* TaAu2 [No. 191]: BEEF-vdW volume 17.8 Å3/atom